First-principles data

We ran r2SCAN+rVV10 on RaCmCl5 in C2/c and found that its effective density of valence states at 300 K is 3.2e+19 per cm³, its distance to the next valence band of its spin is 0.29 eV and its distance to the valence top of the other spin is 0.21 eV.

When Sn2ScCa in Amm2 is calculated with r2SCAN meta-GGA, the states at the Fermi level is 0.68 per eV per atom.

We ran r2SCAN+rVV10 on Ra3Sb2S8 in P-3m1 and found that its hole mass (in the ab plane) is 0.76 m_e.

We ran HSE06 hybrid DFT on the (Be_Al + S_N) complex in wurtzite AlN (remark: at or just beyond a band edge in HSE06) and found that its transition level above valence band (0/-1) is 5.77 eV and its transition level below conduction band (0/-1) is -0.17 eV.

We ran r2SCAN meta-GGA on FeMnNb2 in Fm-3m and found that its states at the Fermi level per eV per atom of its element (Nb 4d) is 0.58, its states at the Fermi level per eV per atom of its element (Mn 3d) is 0.54 and its states at the Fermi level per eV per atom of its element (Fe 3d) is 0.56.

We ran HSE06 hybrid DFT on rhombohedral BiFeO3 in R3c (+5.4% shear strain between [1-100] and [11-20]) and found that its net moment is 0.00 μB/atom. As measured, BiFeO3 (perovskite) has a saturation moment per atom of 0.01 μB (in a saturating field, 5 K, weak ferromagnetism of canted antiferromagnet, epitaxial film, SQUID magnetometry).

When NiFeP6 in C2/m is calculated with r2SCAN meta-GGA, the elastic constant (C46) is 0.1 GPa.

We ran r2SCAN+rVV10 on C12H21NO4 in P1 and found that its distance to the next valence band is 0.06 eV.

When AlGa2Ti9 in P4/mmm is calculated with r2SCAN meta-GGA, the states at the Fermi level is 0.87 per eV per atom.

We ran r2SCAN+rVV10 on C22H12Br4FeO2S16 in P1 and found that its states at the Fermi level per eV per atom of its element (Fe 3d) is 2.96, its states at the Fermi level per eV per atom of its element (H 1s) is 0.001, its states at the Fermi level per eV per atom of its element (C 2p) is 0.048, its states at the Fermi level per eV per atom of its element (O 2p) is 0.008, its states at the Fermi level per eV per atom of its element (S 3p) is 0.12 and its states at the Fermi level per eV per atom of its element (Br 4p) is 0.13.

We ran r2SCAN meta-GGA on Rh6PrGe4 in P-6m2 (remark: 4f moments left out) and found that its net moment is 0.00 μB/atom.

When YV2Co2 in I4/mmm is calculated with r2SCAN meta-GGA, the bulk modulus is 147 GPa.

When MgAgGa2 in C2/c is calculated with r2SCAN meta-GGA, the resistivity times mean free path along worst axis is 15.0 ×10⁻¹⁶ Ω m².

We ran r2SCAN+rVV10 on CdTe(110) on top of Ba2ZrS4(001) and found that its work of separation is 0.33 J/m², its shortest distance across is 2.60 Å and its interface dipole is 1.23 eV.

When BeTiN2 in Pna21 is calculated with r2SCAN meta-GGA, the density is 3.65 g/cm³ and the cohesive energy is 5.92 eV/atom.

We ran r2SCAN with spin–orbit coupling on electrons in Zn2NF in Pna21 and found that its Seebeck coefficient at 600 K (doping 1e+18 per cm³) is -458 μV/K, its Seebeck coefficient at 600 K (doping 1e+19 per cm³) is -264 μV/K and its Seebeck coefficient at 600 K (doping 1e+20 per cm³) is -101 μV/K.